Within hybrid DFT (HSE06), triclinic AgAuHgO4 [P-1] (remark: doubtful: it includes the strain energy of another functional's geometry) is found to have an energy of mixing from Ag2HgO4 and Au2HgO4 in the I41/a structure of -3.608 meV/atom.